DFT results

Cs2Fe2O(PO4)2 (space group P-1) by r2SCAN+U → average QTAIM atomic volume of Cs 37.1 Å^3, average QTAIM atomic volume of Fe 9.7 Å^3, average QTAIM atomic volume of P 2.9 Å^3, average QTAIM atomic volume of O 17.8 Å^3